Simulation summary

At the hybrid DFT (HSE06) level, the (100) surface of CaCoMnGe2 in I-4m2 (7.9 Å film) shows a net magnetic moment μ of 1.0 Bohr magnetons per atom.

According to DFT (r2SCAN), HfAu2Zn in P4/mmm has a net magnetic moment μ of 0.2 Bohr magnetons per atom.